Calculated properties

HSE06 with spin–orbit coupling gives conduction electrons in PbZrO3 [Pba2, orthorhombic] a Seebeck coefficient at 900 K and a carrier concentration of 1e+18 cm⁻³ of -618 μV K⁻¹, a Seebeck coefficient at 900 K and a carrier concentration of 1e+19 cm⁻³ of -421 μV K⁻¹, a Seebeck coefficient at 900 K and a carrier concentration of 1e+20 cm⁻³ of -229 μV K⁻¹ and a Seebeck coefficient at 900 K and a carrier concentration of 1e+21 cm⁻³ of -74 μV K⁻¹.